DFT results

r2SCAN run on RuRhGa₂ (space group P4/mmm, No. 123) finished: formation energy relative to the convex hull = 0.0 meV per atom, energy of cohesion = 4.93 eV atom⁻¹, electronic DOS g(EF) = 0.27 per eV per atom, bare Sommerfeld coefficient = 2.56 mJ/(mol K²), density = 10.6 g/cm3